* Hf<sub>2</sub>TiC<sub>2</sub>N (No. 164): MACE-MPA-0 (machine-learned potential) conventional cell volume 69.06 Å³, number of formula units Z 1, volume per atom 11.51 Å³
* InAlO<sub>3</sub> (No. 36): rVV10 conventional cell volume (Z = 4) 252.8 Å³
* In<sub>5</sub>GaTe<sub>2</sub>Se<sub>4</sub> (No. 156): PBE+D3(BJ) conventional cell volume (Z = 1) 363.1 Å³
* Sn<sub>2</sub>Te<sub>3</sub> (No. 12): optPBE-vdW conventional cell volume (10 atoms) 334.8 Å³
* Cd<sub>3</sub>Hg<sub>2</sub>Se<sub>5</sub> (No. 119): HSE06 conventional cell volume 583.7 Å³, number of formula units Z 2
* RuCo<sub>2</sub>CuAl<sub>4</sub> (No. 139): PET-OMat-S (machine-learned potential) conventional cell volume (Z = 2) 199.9 Å³, volume per atom 12.49 Å³
* MgO (magnesium oxide) (No. 225): PET-MAD-S 1.6 (machine-learned potential) conventional cell volume 74.23 Å³, number of atoms in the cell 8
* Li<sub>2</sub>SnF<sub>6</sub> (lithium hexafluorostannate) (No. 136): PBE conventional cell volume (Z = 2) 215.3 Å³, volume per atom 11.96 Å³
* NiAs-type magnesium selenide (No. 194): r²SCAN conventional cell volume (Z = 2) 82.20 Å³, volume per atom 20.55 Å³
* Ti<sub>5</sub>Sn<sub>3</sub> (No. 193): r²SCAN conventional cell volume (16 atoms) 303.7 Å³
* LaMg<sub>6</sub>In<sub>2</sub> (No. 123): r²SCAN conventional cell volume (9 atoms) 224.5 Å³
* LiCuGa<sub>2</sub>Se<sub>4</sub> (No. 121): PBEsol conventional cell volume (Z = 2) 351.5 Å³
* Nb<sub>2</sub>ZrTiS<sub>4</sub>Se<sub>4</sub> (No. 12): optB88-vdW conventional cell volume 528.2 Å³, number of formula units Z 2
* Sr<sub>2</sub>SCl<sub>2</sub> (No. 72): PBE+D3(BJ) conventional cell volume 642.6 Å³, number of formula units Z 4, volume per atom 32.13 Å³
* BaMgAuSi<sub>2</sub> (No. 119): r²SCAN conventional cell volume 219.4 Å³, number of formula units Z 2
* LaScS<sub>2</sub> (No. 123): MACE-MPA-0 (machine-learned potential) conventional cell volume (4 atoms) 89.27 Å³, volume per atom 22.32 Å³
* Pb<sub>3</sub>SnO<sub>6</sub> (No. 148): PET-OMat-S (machine-learned potential) conventional cell volume (hexagonal axes) 451.2 Å³, number of formula units Z 3, volume per atom 15.04 Å³
* Ga<sub>4</sub>AlAs<sub>4</sub>Sb (No. 160): r2SCAN+rVV10 conventional cell volume (hexagonal axes, 30 atoms) 711.1 Å³, volume per atom 23.70 Å³
* Al2TeSe (R3m): PBE+D3 conventional cell volume (hexagonal axes) 340.7 Å³, number of formula units Z 3
* LiSr2Pt4Ge3 (P-4m2): r²SCAN conventional cell volume 193.7 Å³, number of formula units Z 1, volume per atom 19.37 Å³
* Mg<sub>7</sub>Fe<sub>3</sub>O<sub>10</sub> (No. 123): r2SCAN+U conventional cell volume (20 atoms) 192.0 Å³, volume per atom 9.600 Å³
* WC-type niobium nitride (No. 187): rev-vdW-DF2 conventional cell volume 21.94 Å³, number of formula units Z 1
* ScPdAu (No. 107): r²SCAN conventional cell volume 105.4 Å³, number of atoms in the cell 6, volume per atom 17.57 Å³
* Ag<sub>2</sub>Al<sub>3</sub> (No. 139): PET-OMat-S (machine-learned potential) conventional cell volume 174.0 Å³, number of atoms in the cell 10, volume per atom 17.40 Å³
* Zr<sub>6</sub>SnPb (No. 200): PBEsol conventional cell volume (Z = 1) 173.7 Å³
* MnPd<sub>3</sub>O<sub>6</sub> (No. 65): MACE-MPA-0 (machine-learned potential) conventional cell volume 232.6 Å³, number of atoms in the cell 20
* RbMgAsBr3Cl3 (P1): LDA conventional cell volume 265.5 Å³, number of formula units Z 1
* CaCu2H2 (P6/mmm): r²SCAN conventional cell volume (5 atoms) 58.15 Å³
* Ta3CN2 (Amm2): r²SCAN conventional cell volume (12 atoms) 140.1 Å³
* PtZn<sub>2</sub>Al (No. 123): HISS conventional cell volume (Z = 1) 57.01 Å³
* Pt<sub>2</sub>Pd<sub>2</sub>GeSi<sub>3</sub> (No. 6): SevenNet-l3i5 (machine-learned potential) conventional cell volume (8 atoms) 125.4 Å³
* CdPt<sub>3</sub>O<sub>6</sub> (No. 65): r²SCAN conventional cell volume (Z = 2) 234.8 Å³, volume per atom 11.74 Å³